First-principles data

r²SCAN with the coupling to phonons run on nickeline (nickel arsenide) finished: electronic heat capacity coefficient calculated with r2SCAN, after any correction for spin-orbit interaction = 3.11 mJ/(mol K²)
r²SCAN run on MgInSn2 in #123 finished: maximum ρλ over the transport axes = 11.0 ×10⁻¹⁶ Ω m²
r²SCAN run on ZrO2 covered by Re3Rh (remark: a learned potential made the glass; this method failed a lab check: effective work function on HfO₂) finished: effective work function = 4.284 eV
r²SCAN run on Ca2Cu4AlSi3 in #115 finished: mean atomic volume = 16 Å³/atom